Calculated properties

Formula	Symmetry	Functional	Result
monoclinic CuSTe2	Cm	rVV10	cell volume V (Z = 2) 202.5 Å³
Au2TiAl	Fm-3m	DFT-PBEsol	cell volume V (Z = 4) 259.4 Å³